DFT results

1. GeSnS2Se2 (space group Cm): LDA atomic volume 22 Å³ per atom
2. C₅H₉ClN₆O₂ (space group P2₁): r2SCAN + SOC spin-orbit-induced spin splitting in the valence band 0.00 meV, conduction-band spin splitting 0.00 meV
3. Ca₂CuIn₃ intermetallic (space group Cm): r²SCAN atomic volume 25 Å³ per atom
4. Nb6IrSi (space group F4132): r²SCAN net magnetic moment μ 0.0 μB per atom
5. CaPdAg₄ intermetallic (space group F4̄3m): r²SCAN stiffness coefficient c11 116 GPa, stiffness coefficient c12 70.1 GPa, stiffness coefficient c44 35.4 GPa
6. lithium thallium chromium fluoride LiTl₂CrF₆ (space group Fm3̄m): r²SCAN (remark: the magnetic order is undecided) maximum magnetic moment on an individual atom 2.41 Bohr magnetons, saturation magnetization 0.25 T, energy of the lowest non-ferromagnetic order relative to the ferromagnetic state -1 meV per magnetic atom
7. Ag6BiCl12 (space group R-3): r2SCAN+rVV10 net spin magnetic moment including spin–orbit interaction 0.67 μB per formula unit
8. Sc₆Ge₂PTe₃ (space group C2/m): r²SCAN EFG Vzz (Ge) 0.57 ×10²¹ V/m², electric field gradient asymmetry η at the germanium nucleus 0.12, magnitude of the Ge quadrupole coupling constant 2.69 MHz, highest Ge NQR frequency 0.449 MHz, EFG Vzz (P) 0.17 ×10²¹ V/m², electric field gradient asymmetry η at the phosphorus nucleus 0.52